Simulation summary

Compound  Symmetry  Case  Functional  Remark  Result
monoclinic BaWF<sub>6</sub>  C2/m, monoclinic  -  r²SCAN+U  -  m<sub>h</sub>* (4° from c) 16 m0; hole effective mass at 4° from the normal to the bc plane 36 m0
6H SiC(0001)A on F-43m BP(111)B  -  -  r²SCAN+rVV10 with HSE06 band edges  -  valence band step from BP to SiC -1.11 eV; conduction band step from BP to SiC -0.14 eV
monoclinic FeSn  C2/m, monoclinic  ferromagnetic configuration  r2SCAN  -  magnetization M 1.06 Bohr magnetons per atom
rhombohedral Sc<sub>4</sub>PdPt<sub>2</sub>Au  R-3m, rhombohedral  -  r2SCAN  -  L* (CIELAB colour) 72; redness (a*) 5; b* value 32; metric chroma C*<sub>ab</sub> 32
monoclinic Mn<sub>3</sub>O<sub>5</sub>F  C2/m, monoclinic  -  r²SCAN+U  -  avg. Bader vol. (Mn) 7.0 Å^3; avg. Bader vol. (O) 11.3 Å^3; avg. Bader vol. (F) 10.6 Å^3
tetragonal Hf<sub>4</sub>CuZn(110) slab  P4/mmm, tetragonal  6.7 Å thick film  r2SCAN  -  mean nearest-neighbour (NN) spacing 2.759 angstrom; film thickness measured between the outermost atomic centers 4.671 angstrom; shortest nearest-neighbor distance 2.692 angstrom
orthorhombic Dy<sub>3</sub>Ir<sub>3</sub>Ga<sub>8</sub>  Immm, orthorhombic  -  r2SCAN  -  DOS at E<sub>F</sub> with SOC 0.43 per eV per atom
AgAlSe<sub>2</sub>(101) on an AgGaSe<sub>2</sub>(101) substrate  -  -  r²SCAN+rVV10  not checked against measurements  valence band step from AgGaSe<sub>2</sub> to AgAlSe<sub>2</sub> -0.29 eV; conduction band step from AgGaSe<sub>2</sub> to AgAlSe<sub>2</sub> 0.67 eV